Simulation summary

We ran r2SCAN+D3(BJ) on C7H5IO2 in P21 and found that its volume of the unit cell (30 atoms) is 350.8 Å³ and its volume per atom is 11.69 Å³.
When Rb3BP2 in C2/c is calculated with r2SCAN+rVV10, the volume of the unit cell (24 atoms) is 762.7 Å³.
We ran r²SCAN on RhRuTaO6 in P42nm and found that its volume of the unit cell (18 atoms) is 197.8 Å³ and its volume per atom is 10.99 Å³.
We ran r²SCAN on Rh4TiAl5 in P4/mmm and found that its volume of the unit cell is 138.0 Å³, its number of atoms in the cell is 10 and its volume per atom is 13.80 Å³.
When HfSnSe4 in Cmmm is calculated with r²SCAN, the volume of the unit cell (12 atoms) is 320.1 Å³.
We ran r²SCAN on AgMg2AlS4 in I-42m and found that its volume of the unit cell is 351.5 Å³, its number of formula units Z is 2 and its volume per atom is 21.97 Å³.
When Cd2ZnHgTe4 in Pm is calculated with HSE, the volume of the unit cell is 269.6 Å³, the number of formula units Z is 1 and the volume per atom is 33.70 Å³.
When CdInAlO4 in R3m is calculated with LDA, the volume of the unit cell (hexagonal axes, 21 atoms) is 252.0 Å³ and the volume per atom is 12.00 Å³.
We ran r2SCAN+rVV10 on Ca3NF3 in Pm-3m and found that its volume of the unit cell (7 atoms) is 108.1 Å³.
We ran PET-OMAD-S+D3(BJ) (machine-learned potential) on CH3N3O2S in P-1 and found that its volume of the unit cell is 219.6 Å³, its number of atoms in the cell is 20 and its volume per atom is 10.98 Å³.
We ran LDA on WSnF5 in C2/c and found that its volume of the unit cell is 386.4 Å³ and its number of atoms in the cell is 28.
We ran r²SCAN on ZrPtH in Cmcm and found that its volume of the unit cell (Z = 4) is 157.1 Å³ and its volume per atom is 13.09 Å³.
We ran r²SCAN on AlMo3N5 in Pmm2 and found that its volume of the unit cell is 181.8 Å³ and its number of atoms in the cell is 18.
We ran GGA-PBEsol on ordered HgTe0.25Se0.75 in P-43m and found that its volume of the unit cell (8 atoms) is 241.8 Å³.
We ran GGA-PBEsol on ordered Ba0.25Sr0.75Te in Pm-3m and found that its volume of the unit cell is 301.5 Å³ and its number of atoms in the cell is 8.
We ran r2SCAN+rVV10 on 1T-HfS2 in P-3m1 and found that its volume of the unit cell (Z = 1) is 67.10 Å³.